Within r²SCAN, MgTiSiO5 (space group Cc) is found to have a largest electro-optic tensor element r<sub>ij</sub> of 111 pm/V, a largest EO figure of merit n³r of 995 pm/V and a highest n³r normalized by the relative permittivity in the field direction of 16.8 pm/V. Within r²SCAN+rVV10, the (10-10) hexagonal SrAgBi surface (space group P6<sub>3</sub>/mmc) (terminated by half a plane of Sr, with AgBi beneath) is found to have a directionally averaged tensile surface stress of 0.1 N/m. VWO4 (space group P-1) was studied in r²SCAN+U, where its K/μ equals 2.36, its longitudinal sound velocity equals 6.73 km/s, its transverse elastic wave velocity v<sub>t</sub> equals 3.51 km/s, its average sound velocity equals 3.92 km/s, its Debye characteristic temperature equals 527 K and its κ<sub>min</sub> equals 1.6 W m⁻¹ K⁻¹. orthorhombic Cs<sub>2</sub>KNaS<sub>2</sub> (space group Ibam) was studied in r²SCAN+rVV10, where its electron effective mass for density of states calculations equals 0.49 m_0, its effective density of states for electrons at room temperature equals 8.7e+18 per cm³, its energy separation to the next conduction band equals 0.00 eV, its effective mass of holes equals 3.5 m_0, its hole DOS effective mass equals 8.6 m_0 and its VB effective density of states at room temperature equals 6.3e+20 per cm³. Within r²SCAN, triclinic LaCoO<sub>3</sub> (space group P-1) is found to have a cohesive energy of 5.99 eV per atom. Within WC, monoclinic Ta<sub>2</sub>Mo<sub>2</sub>CN (space group Pm) is found to have a density of states within about 0.2 eV of the Fermi energy of 0.417 states/eV per atom. trigonal Ag<sub>2</sub>CrO<sub>2</sub> (space group P-3m1) was studied in r²SCAN, where its total magnetic moment per atom equals 0.55 μB/atom. Within r²SCAN shifted to the HSE06 gap, orthorhombic NaP<sub>4</sub>N<sub>7</sub> (space group Pmn2<sub>1</sub>) is found to have a direct absorption onset at α = 1 μm⁻¹ of 5.89 eV, a theoretical E<sub>onset</sub> − E<sub>g</sub> of 0.09 eV, a direct absorption onset at α = 10 μm⁻¹ of 6.17 eV, an α at 589 nm (direct transitions only) of 0.00 per μm and an ideal PCE at 0.5 μm absorber thickness (direct transitions only) of 0.0 %.